[HSE06 hybrid DFT] SrGa2Br6 (strontium gallium bromide) [P4_2/m]: calculated minimum direct energy gap = 4.55 eV, calculated electronic band gap Eg with SOC included = 4.49 eV
[r2SCAN+rVV10] Ga3Mo2S7 [P-6]: calculated minimum direct energy gap = 1.91 eV
[HSE06 hybrid DFT] Zn7O2(AsO6)(AsO4) [Imma]: calculated minimum direct energy gap = 2.67 eV, calculated electronic band gap Eg with SOC included = 2.66 eV
[HSE06 hybrid DFT] northupite (Na3Mg(CO3)2Cl): calculated minimum direct energy gap = 6.05 eV, calculated electronic band gap Eg with SOC included = 6.05 eV
[HSE06 hybrid DFT] Al2S2BrCl [Cm]: calculated minimum direct energy gap = 4.42 eV, calculated electronic band gap Eg with SOC included = 4.36 eV
[r2SCAN+rVV10] KGdThTe6 (potassium gadolinium thorium telluride) [Amm2]: calculated minimum direct energy gap = 0.31 eV, calculated electronic band gap Eg with SOC included = 0.00 eV
[HSE06 hybrid DFT] Cd5Ga2Se8 (cadmium gallium selenide) [I-4m2]: calculated minimum direct energy gap = 1.78 eV, calculated electronic band gap Eg with SOC included = 1.65 eV, calculated smallest direct gap including spin–orbit coupling (SOC) = 1.65 eV
[HSE06 hybrid DFT] TlZnF3 (thallium zinc fluoride) [Pm-3m]: calculated minimum direct energy gap = 5.24 eV, calculated electronic band gap Eg with SOC included = 4.93 eV, crystallographic density Dx = 7.54 g/cm3, energy above the convex hull of competing phases = 2 meV per atom
[GW (G0W0@r2SCAN)] chalcopyrite lithium indium telluride [I-42d]: calculated minimum direct energy gap = 2.74 eV, quasiparticle renormalization factor Z at the VBM = 0.77, quasiparticle renormalization factor Z at the CBM = 0.79, calculated electronic band gap Eg with SOC included = 2.49 eV, calculated smallest direct gap including spin–orbit coupling (SOC) = 2.49 eV; vs experiment: band gap = 1.5 eV (tetragonal, direct)
[HSE06 hybrid DFT] Rb2Ba(CO3)2 [R-3m]: calculated minimum direct energy gap = 5.35 eV, calculated electronic band gap Eg with SOC included = 5.35 eV
[r2SCAN+rVV10] Rh2OS2 [P-3c1]: calculated minimum direct energy gap = 0.88 eV
[HSE06 hybrid DFT] Sr3In2As4 (strontium indium arsenide) [C2/m]: calculated minimum direct energy gap = 0.97 eV, calculated electronic band gap Eg with SOC included = 0.69 eV
[HSE06 hybrid DFT] LaPdSbO6 [P312]: calculated minimum direct energy gap = 3.56 eV, calculated electronic band gap Eg with SOC included = 3.50 eV, calculated smallest direct gap including spin–orbit coupling (SOC) = 3.51 eV
[HSE06 hybrid DFT] intermetallic TaFeRuAl [F-43m]: calculated minimum direct energy gap = 1.36 eV, calculated electronic band gap Eg with SOC included = 1.12 eV, calculated smallest direct gap including spin–orbit coupling (SOC) = 1.17 eV
[HSE06 hybrid DFT] Tl3TeO6 [R3]: calculated minimum direct energy gap = 0.95 eV, calculated electronic band gap Eg with SOC included = 0.89 eV
[r2SCAN+U] Na2Co3O6 (sodium cobalt oxide) [C2/m]: calculated minimum direct energy gap = 1.79 eV
[r2SCAN+rVV10] Gd2SiAt2 [P-3m1]: calculated minimum direct energy gap = 0.24 eV, calculated electronic band gap Eg with SOC included = 0.00 eV
[r2SCAN meta-GGA] AgPtF4 (silver platinum fluoride) [I4/mcm]: calculated minimum direct energy gap = 0.27 eV, calculated electronic band gap Eg with SOC included = 0.20 eV
[HSE06 hybrid DFT] Ca2H3Br [P-3m1]: calculated minimum direct energy gap = 2.84 eV, calculated electronic band gap Eg with SOC included = 2.54 eV
[HSE06 hybrid DFT] AgInHfS4 (silver indium hafnium sulfide) [Imma]: calculated minimum direct energy gap = 1.56 eV, calculated electronic band gap Eg with SOC included = 1.55 eV, calculated smallest direct gap including spin–orbit coupling (SOC) = 1.55 eV
[r2SCAN+rVV10] Rb2AgCdBr5 (rubidium silver cadmium bromide) [Cmc2_1]: calculated minimum direct energy gap = 2.30 eV
[HSE06 hybrid DFT] ZrSnSe4 (zirconium tin selenide) [Imm2]: calculated minimum direct energy gap = 1.28 eV, calculated electronic band gap Eg with SOC included = 0.81 eV, calculated smallest direct gap including spin–orbit coupling (SOC) = 1.21 eV
[HSE06 hybrid DFT] NaPrTe2 (sodium praseodymium telluride) [Fd-3m] (remark: 4f levels left out): calculated minimum direct energy gap = 1.63 eV, calculated electronic band gap Eg with SOC included = 1.34 eV, calculated smallest direct gap including spin–orbit coupling (SOC) = 1.34 eV
[HSE06 hybrid DFT] Cs2PtH4 (cesium platinum hydride) [P4_2/mnm]: calculated minimum direct energy gap = 4.43 eV, calculated electronic band gap Eg with SOC included = 4.09 eV, calculated smallest direct gap including spin–orbit coupling (SOC) = 4.13 eV
[HSE06 hybrid DFT] monoclinic iron(III) phosphate: calculated minimum direct energy gap = 4.19 eV
[r2SCAN+rVV10] Tl2AgCuI4 [I-42m]: calculated minimum direct energy gap = 1.35 eV, calculated electronic band gap Eg with SOC included = 0.94 eV
[HSE06 hybrid DFT] Na2BiInCl6 (sodium bismuth indium chloride) [R3]: calculated minimum direct energy gap = 3.89 eV, calculated electronic band gap Eg with SOC included = 2.67 eV, calculated smallest direct gap including spin–orbit coupling (SOC) = 2.69 eV
[HSE06 hybrid DFT] FrCuS (francium copper sulfide) [Cmcm]: calculated minimum direct energy gap = 2.60 eV, calculated electronic band gap Eg with SOC included = 2.57 eV, calculated smallest direct gap including spin–orbit coupling (SOC) = 2.57 eV
[HSE06 hybrid DFT] LiBiSe2 (lithium bismuth selenide) [R-3m]: calculated minimum direct energy gap = 1.54 eV
[HSE06 hybrid DFT] CdAtBr [P2_1/m]: calculated minimum direct energy gap = 2.45 eV, calculated electronic band gap Eg with SOC included = 1.65 eV, calculated smallest direct gap including spin–orbit coupling (SOC) = 1.80 eV
[r2SCAN+rVV10] GeSiSe4 [I-4]: calculated minimum direct energy gap = 2.18 eV
[GW (G0W0@r2SCAN)] KTlCl4 (potassium thallium chloride) [I4_1/a]: calculated minimum direct energy gap = 5.00 eV, quasiparticle renormalization factor Z at the VBM = 0.77, quasiparticle renormalization factor Z at the CBM = 0.82, calculated electronic band gap Eg with SOC included = 5.00 eV, calculated smallest direct gap including spin–orbit coupling (SOC) = 5.00 eV